First-principles data

1. CuWMoAl [F-43m]: SevenNet-l3i5 (machine-learned potential) volume of the conventional unit cell (16 atoms) 236.9 Å³
2. Hf3Se2S4 [P-1]: r²SCAN+D3(BJ) unit cell volume 209.6 Å³, number of formula units Z 1